First-principles data

full matrix elements in PBEsol, on HSE06's bands predicts that Al2Mg2Se4S (space group P-3m1) has a full-matrix-element hole mobility of 26 cm² V⁻¹ s⁻¹.